Calculations on TaNi2Te2 (Pnma) with r²SCAN yield a volume of the unit cell of 415.6 Å³, a number of formula units Z of 4 and a volume per atom of 20.78 Å³.
With LDA, we obtain for Li<sub>8</sub>TiO<sub>6</sub> (P6<sub>3</sub>cm) a volume of the unit cell of 268.8 Å³ and a number of formula units Z of 2.
Calculations on β-MoGe<sub>2</sub> with PBE yield a volume of the unit cell of 92.13 Å³ and a number of formula units Z of 2.
Calculations on AuAs (P4<sub>2</sub>/mmc) with r²SCAN yield a volume of the unit cell of 96.96 Å³ and a number of atoms in the cell of 4.
Calculations on Hf (Fm-3m) with PBEsol yield a volume of the unit cell (4 atoms) of 86.38 Å³ and a volume per atom of 21.59 Å³.
Calculations on Zn<sub>2</sub>SeTe (P-4m2) with PBEsol yield a volume of the unit cell of 100.6 Å³ and a number of formula units Z of 1.
With r²SCAN, we obtain for BaPt<sub>2</sub>Zn<sub>2</sub> (I4/mmm) a volume of the unit cell (Z = 2) of 209.0 Å³.
Calculations on Ga<sub>2</sub>BAl<sub>3</sub>As<sub>6</sub> (P31m) with PBEsol yield a volume of the unit cell of 252.8 Å³, a number of atoms in the cell of 12 and a volume per atom of 21.07 Å³.
With r²SCAN, we obtain for Sc<sub>5</sub>In<sub>2</sub>Si<sub>2</sub> (Cmce) a volume of the unit cell (36 atoms) of 766.4 Å³.
With r2SCAN+U, we obtain for Sr4Fe3WO12 (P4/mmm) a volume of the unit cell of 242.2 Å³ and a number of formula units Z of 1.
With PET-OMAD-S (machine-learned potential), we obtain for In2AsSb (P3m1) a volume of the unit cell (4 atoms) of 125.5 Å³.
Calculations on KBaHgSb (F-43m) with PET-MAD-S 1.6+D3(BJ) (machine-learned potential) yield a volume of the unit cell (Z = 4) of 562.8 Å³.
With PBEsol, we obtain for KRuF<sub>6</sub> (R-3) a volume of the unit cell (hexagonal axes, 24 atoms) of 355.0 Å³ and a volume per atom of 14.79 Å³.
Calculations on Zr4Ti3 (P63/m) with r²SCAN yield a volume of the unit cell (14 atoms) of 291.8 Å³.
Calculations on Ag<sub>2</sub>ZnSi<sub>2</sub> (C2/m) with HSE12 yield a volume of the unit cell (10 atoms) of 181.0 Å³.
Calculations on paramontroseite VO<sub>2</sub> (Pnma) with r2SCAN+U yield a volume of the unit cell (12 atoms) of 128.9 Å³.
Calculations on Cd<sub>2</sub>STe (R3m) with PBE yield a volume of the unit cell (hexagonal axes) of 371.4 Å³ and a number of formula units Z of 3.
With PBEsol, we obtain for Ti<sub>2</sub>Ge (P-62m) a volume of the unit cell (Z = 3) of 142.8 Å³ and a volume per atom of 15.86 Å³.
Calculations on MgCuZn2 (I4/mmm) with BEEF-vdW yield a volume of the unit cell of 124.1 Å³ and a number of formula units Z of 2.
With HSE06, we obtain for MgGeV2O8 (C2/m) a volume of the unit cell (24 atoms) of 280.8 Å³ and a volume per atom of 11.70 Å³.
Calculations on HfTi3Ga2 (Pmc21) with r²SCAN yield a volume of the unit cell of 210.5 Å³ and a number of formula units Z of 2.
With rev-vdW-DF2, we obtain for ScB<sub>7</sub>P<sub>8</sub> (Pmm2) a volume of the unit cell (Z = 1) of 247.8 Å³ and a volume per atom of 15.49 Å³.
Calculations on TiNbNi<sub>2</sub>Cu<sub>2</sub> (P-3m1) with r²SCAN yield a volume of the unit cell (Z = 1) of 77.36 Å³.
Calculations on Zr<sub>8</sub>Pd (I4/mmm) with HSE06 yield a volume of the unit cell of 392.5 Å³ and a number of atoms in the cell of 18.
Calculations on Fe<sub>2</sub>NBr (Pna2<sub>1</sub>) with r2SCAN+rVV10 yield a volume of the unit cell (16 atoms) of 264.6 Å³.
Calculations on Li<sub>13</sub>Sb<sub>3</sub>Te<sub>2</sub> (I4/mmm) with PBEsol yield a volume of the unit cell of 680.4 Å³ and a number of formula units Z of 2.
With r²SCAN, we obtain for La2YNi (Cmcm) a volume of the unit cell (Z = 4) of 459.8 Å³ and a volume per atom of 28.74 Å³.
With MACE-MPA-0 (machine-learned potential), we obtain for Ni<sub>2</sub>AgCuPd<sub>2</sub> (Amm2) a volume of the unit cell of 195.5 Å³, a number of formula units Z of 2 and a volume per atom of 16.29 Å³.
Calculations on CdAlPTe (R3m) with PBEsol yield a volume of the unit cell (hexagonal axes) of 315.2 Å³ and a number of atoms in the cell of 12.
With PBEsol, we obtain for Pt<sub>2</sub>VTeSe<sub>5</sub> (Cm) a volume of the unit cell (Z = 2) of 372.0 Å³ and a volume per atom of 20.66 Å³.
With r²SCAN, we obtain for NaCl (P6<sub>3</sub>/mmc) a volume of the unit cell (Z = 2) of 107.6 Å³.
Calculations on FeVO4 (I-4) with r2SCAN+U yield a volume of the unit cell (Z = 2) of 260.9 Å³.